Simulation summary

compound  symmetry  theory  remark  result
YNiRh2B  P4/mmm  DFT-r2SCAN  -  interband ε2 at 3 eV 12; interband ε2 at 5 eV 8.2
Sb(0001)–V2C(111) interface  -  r²SCAN+rVV10  -  interfacial work of separation 1.59 J/m²; Wad (capped at 2γ_metal) 0.60 J/m²; angle of contact 0 degrees; equilibrium interface separation deq 1.50 Å
Ag5AlF8  C2/m  DFT-r2SCAN  without LO-TO splitting  maximum zone-center phonon frequency (no LO-TO splitting) 588 cm⁻¹
Ag6SF5  C2/m, monoclinic  DFT-r2SCAN  -  magnetization M 0.00 μ_B/atom